DFT results

When Ca9Ge3N2 (P-3m1, trigonal) is calculated with DFT (r2SCAN), the electron population outside the atomic regions per formula unit is 0.50. We ran DFT (r2SCAN) on LaZr8 (I4/mmm) and found that its electron population outside the atomic regions per formula unit is 0.05. When LuRb6S4 (P63mc, hexagonal) is calculated with r2SCAN+rVV10, the electron population outside the atomic regions per formula unit is 0.25. We ran DFT (r2SCAN) on BiHfMg14 (P-6m2, hexagonal) and found that its electron population outside the atomic regions per formula unit is 0.23. When Sc3CF3 (R-3, rhombohedral) is calculated with r2SCAN+rVV10, the electron population outside the atomic regions per formula unit is 0.31.